First-principles data

formula	space group	method	sunlight absorbed by an opaque piece [%]	daylight through a 10 nm film [%]	width of hyperbolic range [eV]	mean interband ε2 from 800 to 2500 nm
Y$_{2}$Ru$_{3}$Sn$_{5}$	Ibam, no. 72	DFT-r2SCAN	52	25	0.00	24
CaAuP	P6$_{3}$/mmc, no. 194	DFT-r2SCAN	59	24	0.00	8.4
NiSnS	Pca2$_{1}$, no. 29	DFT-r2SCAN	48	18	0.00	16
AgHg$_{2}$InSe$_{4}$	I-42m, no. 121	r2SCAN+rVV10	71	48	0.00	3.3
MoAl$_{3}$	C2/m, no. 12	DFT-r2SCAN	50	18	0.00	12
PaHICl	R3m, no. 160	r2SCAN+rVV10	76	91	0.17	8.6
Sr$_{2}$Cu$_{2}$O$_{5}$	Pbam, no. 55	DFT-r2SCAN	53	44	0.00	18
CuGaSe2	P3m1	DFT-r2SCAN	74	58	0.02	1.9
InTeSe$_{3}$	P2$_{1}$/m, no. 11	r2SCAN+rVV10	55	23	0.09	6.7
Sr$_{4}$Ni$_{3}$C$_{5}$	C2/m, no. 12	DFT-r2SCAN	64	45	0.00	13
BaIn$_{2}$Sb$_{2}$	R-3m, no. 166	r2SCAN+rVV10	58	27	0.00	3.1
NiTiS$_{2}$	Pnma, no. 62	DFT-r2SCAN	52	31	0.00	29